With r2SCAN+U, we obtain for orthorhombic CoGa<sub>2</sub>TeO<sub>8</sub> (space group Cmmm) a slope of ln(magnetic moment) vs. ln(volume) of 1.36 and a bulk modulus of 196 GPa.
With r2SCAN, we obtain for La2CuIn3 (space group Pmm2) a slope of ln(magnetic moment) vs. ln(volume) of -5.18 and a bulk modulus of 55.8 GPa.
Calculations on La3Fe3Ga (space group Cmcm) with r2SCAN yield a slope of ln(magnetic moment) vs. ln(volume) of 0.60 and a bulk modulus of 43.9 GPa.
With r2SCAN, we obtain for rhombohedral BaMg<sub>4</sub>Ag<sub>2</sub>Zn (space group R-3m) a slope of ln(magnetic moment) vs. ln(volume) of -0.11 and a bulk modulus of 36.3 GPa.
With r2SCAN, we obtain for monoclinic Y<sub>4</sub>NiSe<sub>2</sub>S (space group P2/m) a slope of ln(magnetic moment) vs. ln(volume) of 2.69 and a bulk modulus of 75.1 GPa.
Calculations on orthorhombic La<sub>2</sub>Ga<sub>2</sub>Sn (space group Cmcm) with r2SCAN yield a slope of ln(magnetic moment) vs. ln(volume) of -0.76 and a bulk modulus of 63.4 GPa.
Calculations on monoclinic MnRhO<sub>4</sub> (space group P2<sub>1</sub>/c) with r2SCAN+U yield a slope of ln(magnetic moment) vs. ln(volume) of 0.82 and a bulk modulus of 230 GPa.
Calculations on Mg5Ni4Ag (space group P4/mmm) with r2SCAN yield a slope of ln(magnetic moment) vs. ln(volume) of 4.47 and a bulk modulus of 88.1 GPa.